- Cd$_3$Se$_2$Te$_3$Zn$_2$ (Imm2): HSE12+SOC theoretical minimum direct band gap 1.495 eV, hole effective mass m$_h$* harmonically averaged over directions 0.238 m0
- CuSc$_2$Y (Cmcm): r²SCAN nearest-neighbour bond length d(Sc–Cu) 2.58 Å, nearest-neighbour bond length d(Y–Cu) 2.85 Å
- Sr$_2$NI (10$\bar{1}$4) [R$\bar{3}$m]/In$_6$S$_7$ (001) [P2$_1$/m] interface: r2SCAN+rVV10 work of separation 0.89 J m-2, d$_{min}$ (film–substrate) 2.30 Å, interface dipole potential step ΔV -2.88 eV
- CSbTiZr (P$\bar{6}$m2): r²SCAN mean Bader effective charge Q$_B$ of Zr 1.60 e, mean Bader effective charge Q$_B$ of Ti 1.53 e, mean Bader effective charge Q$_B$ of C -2.14 e, mean Bader effective charge Q$_B$ of Sb -0.99 e
- NiRe2O8 (C2/m): r2SCAN+U+rVV10 E_above_hull 0.0 meV/atom, ρ$_{calc}$ 5.94 g/cm^3, formation energy E$_f$ calculated with spin–orbit coupling (SOC) -1.690 eV/atom
- C$_6$H$_{20}$Cl$_2$N$_4$O$_4$S (C2/c): r2SCAN + spin-orbit coupling valence-band spin splitting 0.00 meV, coefficient α of the SOC-induced valence-band spin splitting 0.00 eV Å, spin-splitting energy ΔE (CB) 0.00 meV, k-linear conduction-band spin-splitting coefficient 0.00 eV Å
- CdIrBr6 (C2/m): r2SCAN+rVV10 nearest-neighbour bond length d(Ir–Br) 2.45 Å, nearest-neighbour bond length d(Cd–Br) 2.74 Å
- GeSi$_3$Ti$_3$W (Pm): GGA-PBEsol ρ(300 K) 23.7 μΩ cm
- AsLi$_2$Tl (Fm$\bar{3}$m): r2SCAN+D3(BJ) theoretical band gap E$_g$ 0.00 eV
- Ag$_2$In$_2$S$_5$Zn (Cm), magnesium atom occupying an indium lattice site, Wyck. 2a, frac. coords. 0.81 0 0.8, most defect-favoring growth limit: r2SCAN with HSE06 band edges charge-state 0 formation energy (E$_F$ at the VB maximum) 0.49 eV, charge-state -1 formation energy (E$_F$ at the VB maximum) 0.60 eV
- GeSiTe$_3$ (P$\bar{3}$1m), neutral tellurium vacancy, under tellurium-rich conditions: r2SCAN+rVV10 defect formation energy (no ionic relaxation) 1.68 eV
- ZnHgTeSe (Cm): B1WC theoretical minimum direct band gap 0.630 eV
- Hf$_8$O$_{32}$ReZr$_7$ (P1): r²SCAN ρ$_{calc}$ 8.46 g/cm^3, energy relative to competing phases 50 meV/atom, cohesive energy per atom 7.53 eV/atom
- C8H6N2S3 (P21/c): r2SCAN+rVV10 nearest-neighbour bond length d(H–N) 1.01 Å, nearest-neighbour bond length d(C–H) 1.08 Å, nearest-neighbour bond length d(C–N) 1.34 Å, nearest-neighbour C–C distance 1.36 Å, nearest-neighbour bond length d(C–S) 1.66 Å
- Cr$_3$Ir$_4$W (I4/mmm): r²SCAN ΔH$_f$ -0.25 eV/atom
- hexagonal Er3CuSnS7 (erbium copper tin sulfide) (#173), vacant erbium site (VEr): r2SCAN with HSE06 band edges (remark: further charges may be stable) PL FWHM (300 K, electron capture, initial charge -2) 0.36 eV
- KCuO$_2$ (010) [Cmcm]/Si (111) [Fd$\bar{3}$m] heterojunction, coincidence cell 2: r2SCAN+rVV10 with HSE06 band edges E$_v$(KCuO$_2$) - E$_v$(Si) -0.812 eV, E$_c$(KCuO$_2$) - E$_c$(Si) 1.01 eV
- N$_3$Ti$_4$Zn (P6$_3$/mmc): DFT-LDA shear modulus μ 127 GPa, elastic modulus 318 GPa
- CaRhZn (Pnma): r2SCAN+rVV10 theoretical band gap E$_g$ 0.00 eV
- nickel substitution for platinum at the PtSi(110)/Si(111) interface, impurity sheet density 1.3×10¹⁴ cm⁻²: r²SCAN (remark: an idealized interface; this method failed its lab check) Schottky barrier height for electrons 0.40 eV, Schottky barrier height to p-type material, φ$_{Bp}$ 0.37 eV
- Nb$_6$Si (R$\bar{3}$m): r²SCAN ΔH$_f$ -0.14 eV/atom
- Nb2PtSi2 (C2/m), neutral Si vacancy (next to 7 Nb, 1 Pt and 1 Si), 30-atom cell, from the pure elements: r²SCAN formation energy E$_f$ 2.05 eV
- La$_2$NiPd$_4$Sb$_3$ (P$\bar{4}$m2): r²SCAN nearest-neighbour bond length d(Ni–Pd) 2.58 Å, nearest-neighbour bond length d(Pd–Sb) 2.58 Å, nearest-neighbour bond length d(La–Sb) 3.44 Å
- ScAlN$_2$ (100) [Pmc2$_1$] [wurtzite (11-20)]/ScAl$_3$N$_4$ (010) [Cm] [wurtzite (11-20)] heterojunction: r2SCAN+rVV10 with HSE06 band edges E$_v$(ScAlN$_2$) - E$_v$(ScAl$_3$N$_4$) 0.24 eV, E$_c$(ScAlN$_2$) - E$_c$(ScAl$_3$N$_4$) -0.59 eV